MgCd4S5 (space group R3m)
functional: PET-MAD-S 1.6 (machine-learned potential)
lowest ω_opt(Γ) (< 0 if imaginary): 28.84 cm-1

Sr₂CdO₃ (space group I4/mmm)
functional: LDA
lowest ω_opt(Γ) (< 0 if imaginary): 82.08 cm-1

B3 ZnO, uniaxial [110] strain of -1.6%
functional: r²SCAN
lowest ω_opt(Γ) (< 0 if imaginary): 387.9 cm-1

stannite Cu₂HgGeTe₄, lattice parameters set to Cu₂HgSnTe₄ values
functional: GGA-PBEsol
lowest ω_opt(Γ) (< 0 if imaginary): 39.72 cm-1